r²SCAN+U gives NaV2SiO6 (space group Cc, monoclinic) a total magnetic moment per formula unit of 3.0 μB.
r²SCAN+rVV10 gives GeRu2Mo4Se8 (space group P-1, triclinic) (remark: the magnetic order is undecided) a total magnetic moment per formula unit of 0.72 μB.
WC gives CdCo3O4 (cadmium cobalt oxide) (space group R-3m, rhombohedral) (remark: not the ground state) a total magnetic moment per formula unit of 8.85 μB.
r²SCAN+rVV10 gives Pr4EuN5 (praseodymium europium nitride) (space group R-3m, rhombohedral) (remark: 4f moments left out; the magnetic order is undecided) a total magnetic moment per formula unit of 6.0 μB.
r²SCAN+U+rVV10 gives Mg5VCl12 (magnesium vanadium chloride) (space group C2/m, monoclinic) a total magnetic moment per formula unit of 0.00 μB.
HSEsol predicts that Cs2ThSe3 (cesium thorium selenide) (space group P2_1/m, monoclinic) has a total magnetic moment per formula unit of 0.00 μB.
r2SCAN predicts that BiGeTe3 (space group P-31m, trigonal) has a total magnetic moment per formula unit of 0.00 μB.
PBEsol predicts that BaMoAs2O8 (space group C2/m) (remark: other calculations of this phase find no net moment) has a total magnetic moment per formula unit of 1.95 μB.
r2SCAN predicts that zirconium monoboride (space group Pnma, orthorhombic) has a total magnetic moment per formula unit of 0.00 μB.
r2SCAN gives TaVFe2Sb2 (space group P-4m2) a total magnetic moment per formula unit of 0.00 μB.
r2SCAN gives VC7S2 (space group P3, trigonal) (remark: the magnetic order is undecided) a total magnetic moment per formula unit of 1.0 μB.
r2SCAN gives intermetallic AcThRh2 (space group Pmmn, orthorhombic) a total magnetic moment per formula unit of 0.00 μB.
r²SCAN+rVV10 predicts that intermetallic CdSn2 (space group R-3m, rhombohedral) has a total magnetic moment per formula unit of 0.00 μB.
r²SCAN+U predicts that MgCoAs2O7 (space group P21/c) has a total magnetic moment per formula unit of 0.00 μB.
r²SCAN+rVV10 gives SrRh3Ge2 (strontium rhodium germanide) (space group P6/mmm, hexagonal) a total magnetic moment per formula unit of 0.00 μB.
rev-vdW-DF2 gives germanous chloride (space group Pnnm, orthorhombic) a total magnetic moment per formula unit of 0.00 μB.
rVV10 gives CoFCl (space group P2_1/m, monoclinic) (remark: another spin order may be lower) a total magnetic moment per formula unit of 3.0 μB.
r²SCAN+rVV10 predicts that Mn2Te2Se (space group Cmcm, orthorhombic) (remark: the magnetic order is undecided) has a total magnetic moment per formula unit of 0.00 μB.
BLYP gives TbMnO3 (space group Pnma) (remark: in its own antiferromagnetic order; 4f moments left out) a total magnetic moment per formula unit of 0.00 μB.
PBE+U gives NaV2O4 (sodium vanadium oxide) (space group C2/c, monoclinic) a total magnetic moment per formula unit of 3.00 μB.
HSE06+D3 predicts that CuZn2GaTe4 (copper zinc gallium telluride) (space group I-42m, tetragonal) has a total magnetic moment per formula unit of 0.00 μB.
PBEsol predicts that intermetallic Co3NiAl4 (space group Im-3m, cubic) (remark: another spin order may be lower) has a total magnetic moment per formula unit of 0.73 μB.
r²SCAN+rVV10 gives KCuI2 (potassium copper iodide) (space group C2/m, monoclinic) a total magnetic moment per formula unit of 0.00 μB.
r2SCAN predicts that Fe5Ni (space group Cmmm) has a total magnetic moment per formula unit of 14.62 μB.
r²SCAN+U gives NaAg2CeCl6 (space group P21/c) a total magnetic moment per formula unit of 1.0 μB.
HSE06 predicts that Na2H2F3(HF2) (space group C2/m, monoclinic) has a total magnetic moment per formula unit of 0.00 μB.
vdW-DF-C09 predicts that Sr2RuSnO6 (space group I4/m) (remark: another spin order may be lower) has a total magnetic moment per formula unit of 1.97 μB.
r2SCAN predicts that intermetallic BaAcTl2 (space group Amm2, orthorhombic) has a total magnetic moment per formula unit of 0.00 μB.
r²SCAN+rVV10 gives RbAg2I3 (rubidium silver iodide) (space group Pnma, orthorhombic) a total magnetic moment per formula unit of 0.00 μB.
HSE06+D3 predicts that MgCdSn2P4 (magnesium cadmium tin phosphide) (space group I-4, tetragonal) has a total magnetic moment per formula unit of 0.00 μB.
r2SCAN predicts that LiCa2Mn2P3 (lithium calcium manganese phosphide) (space group P6_3/mmc, hexagonal) has a total magnetic moment per formula unit of 0.00 μB.
PBEsol predicts that intermetallic Co2Cu5 (space group Immm, orthorhombic) (remark: another spin order may be lower) has a total magnetic moment per formula unit of 3.00 μB.